DFT results

## AgCd2AlSe4 in Cm, -1.5% uniaxial strain along [100]
PET-OMat-S (machine-learned potential) results
E(ε) − E(0): 0.843 meV atom⁻¹
applied uniaxial stress (σ > 0 for tension): -0.630 GPa

## corundum vanadium(III) oxide in R-3c, -3% biaxial strain in the (10-10) plane, other dimensions held
r²SCAN results
remark: doubtful
E(ε) − E(0): 27.68 meV atom⁻¹
avg. in-plane stress (+ = tension): -16.31 GPa

## Nb2MoO8 in Cmm2, +3% biaxial strain in the (001) plane, other dimensions held
r²SCAN results
remark: doubtful: two programs disagree under PBEsol
E(ε) − E(0): 37.07 meV atom⁻¹

## rutile stannic oxide, -2% biaxial strain in the (110) plane
GGA-PBEsol results
E(ε) − E(0): 17.14 meV atom⁻¹
avg. in-plane stress (+ = tension): -11.33 GPa

## In2Zr2Se3S3 in Pm, +1% biaxial strain in the (001) plane
PET-OMat-S (machine-learned potential) results
E(ε) − E(0): 0.899 meV atom⁻¹
avg. in-plane stress (+ = tension): 0.534 GPa

## GaBr2I in P63/mmc, -1.5% biaxial strain in the (11-20) plane
PET-OMat-S (machine-learned potential) results
E(ε) − E(0): 1.218 meV atom⁻¹
avg. in-plane stress (+ = tension): -0.274 GPa

## BaLaAgS3 in Cmcm, -1.5% uniaxial strain along [001]
r²SCAN+SOC results
E(ε) − E(0): 1.414 meV atom⁻¹
applied uniaxial stress (σ > 0 for tension): -1.153 GPa

## spinel cadmium indate, +1.2% biaxial strain in the (111) plane
MACE-MPA-0 (machine-learned potential) results
E(ε) − E(0): 2.781 meV atom⁻¹
avg. in-plane stress (+ = tension): 2.526 GPa